Simulation summary

With r²SCAN + SOC, we obtain for Sr12Al14O33 (space group I-4) a valence-band spin splitting of 0.00 meV and a conduction-band spin splitting Δ_c of 0.00 meV.
Calculations on Cl₂F₂Na₂Zn (space group C2/m) with r²SCAN + SOC yield a valence-band spin splitting of 0.00 meV, an α (VB spin splitting) of 0.00 eV Å, a conduction-band spin splitting Δ_c of 0.00 meV and a conduction-band spin-splitting constant α of 0.00 eV Å.